monoclinic C3Nb2Ta2Ti2 (C2/m), +0.75% uniaxial strain along [100] | r²SCAN | average DOS within approximately ±0.2 eV of the Fermi level: 0.526 states/eV per atom | strain-induced change in total energy: 0.283 meV/atom | uniaxial stress (tension positive): 0.993 GPa
orthorhombic CoCs2Se2 (Ibam) | r²SCAN | site-averaged Co spin moment (incl. induced contributions): 2.81 μB
monoclinic Cl7PuRb3 (Cm) | r²SCAN+rVV10 | E_hull: 58 meV/atom | cohesive energy per atom: 3.63 eV/atom | density: 3.43 g/cm³ | spin-orbit-corrected formation energy per atom: -2.246 eV/atom
orthorhombic Hf3Sb2Ti(011) slab (Immm), terminated by a half layer of Sb over Hf | r²SCAN | work function Φ: 4.14 eV
FrEuSb (P4/nmm) | r²SCAN+rVV10 | cell volume per atom: 46.0 A^3/atom
Y2IrZn (P21/m) | r²SCAN | DOS at the Fermi level (SOC included): 0.74 per eV per atom | cohesive energy E_c including the spin-orbit interaction: 4.69 eV/atom
rhombohedral Au2LaLuO6 (R32) | HSE | theoretical energy gap: 0.00 eV
tetragonal Al2Pt2Sr (I4/mmm) | r²SCAN | shear modulus of elasticity: 34 GPa | elastic modulus (E): 90 GPa